Computed values

| Crystal | Space group | System | Theory | Remark | Result |
|---|---|---|---|---|---|
| Co$_{2}$N$_{5}$TaZr$_{2}$ | C2/m | - | DFT-r2SCAN | - | maximum on-site magnetic moment 1.89 μB; volume magnetization μ$_{0M}$ 0.00 T; energetic preference for ferromagnetism over the lowest-lying alternative ordering -55 meV per magnetic atom |
| Ge$_{4}$HfNi$_{4}$Zr$_{2}$ | Immm | - | DFT-r2SCAN | - | absolute value of the nuclear quadrupole coupling constant of zirconium 16.3 MHz; frequency of the uppermost Zr NQR line 4.49 MHz; nickel electric field gradient (V$_{zz}$) 1.05 ×10²¹ V/m²; asymmetry parameter of the electric field gradient at Ni 0.71; absolute value of the nuclear quadrupole coupling constant of nickel 4.11 MHz; frequency of the uppermost Ni NQR line 2.22 MHz |
| Cu$_{2}$P$_{2}$Th | P$\bar{3}$m1 | bands: hse06, direction: fastest, kelvin: 300, field: 100, length: 50, screening: 0.04 | ensemble Monte Carlo (on r2SCAN's valleys corrected by HSE06, with an input set by hand) | with an input chosen by hand | maximum electron drift velocity 1.24 10⁷ cm/s; E-field to attain 90% of max. electron velocity 26 kV/cm; drop in electron drift velocity from its peak to its value at twice the peak field 16 %; electron v$_{d}$ (100 kV/cm) 0.98 10⁷ cm/s; average electron energy at 100 kV/cm 0.258 eV; average electron transit velocity for the first 50 nm traveled in a 100 kV/cm field 1.45 10⁷ cm/s |
| Br$_{6}$CsLiRe | P$\bar{3}$1c | - | r2SCAN+rVV10 | - | distance between the nearest rhenium and bromine atoms 2.52 angstrom; distance between the nearest lithium and bromine atoms 2.68 angstrom; distance between the nearest cesium and bromine atoms 3.56 angstrom |
| Ba$_{5}$ClO$_{15}$Re$_{3}$ | P6$_{3}$cm | K-for-Ba substitution (K$_\text{Ba}$), Wyckoff position 6c at (0.26, 0, 0.24) | r2SCAN with HSE06 band edges | - | zero-phonon transition energy for electron capture by the q = 0 defect 3.01 eV |
| Hf$_{2}$S$_{7}$SeSn$_{2}$ | P3m1 | neutral Sn vacancy defect (Vac$_\text{Sn}$) (next to 3 S and 3 Se), 36 atoms per supercell, pure elements as reference | SevenNet-0 (machine-learned potential) | doubtful: it includes the strain energy of another functional's geometry | ΔE$_{f}$ 2.13 eV |
| RbHgPuCl6 | P-31c | - | r2SCAN+U | - | E_above_hull 47 meV per atom; theoretical density 3.99 g/cc |
| BiCLa$_{3}$ | Pm$\bar{3}$m | - | r2SCAN+rVV10 | - | Drude plasma energy ħΩ_p 4.21 eV; rms band velocity at the Fermi level 5.13 ×10⁵ m/s; product of resistivity and mean free path 14.6 ×10⁻¹⁶ Ω m² |